Computed values

| crystal | symmetry | functional | result |
|---|---|---|---|
| Ba2GeO4 | P21/c | r2SCAN | rms displacement u_rms of O along [100] at T = 298 K 0.127 Å; root-mean-square displacement of oxygen atoms along b at 298 K 0.113 Å; u_rms of O along c at 298 K 0.127 Å |
| BeHg3Te4 | I-42m | r2SCAN+rVV10 | u_rms of Hg along c at 298 K 0.181 Å; Hg RMS displacement ⊥ c at 298 K 0.181 Å; u_rms of Be along c at 298 K 0.126 Å; Be RMS displacement ⊥ c at 298 K 0.129 Å; u_rms of Te along c at 298 K 0.130 Å; Te RMS displacement ⊥ c at 298 K 0.130 Å |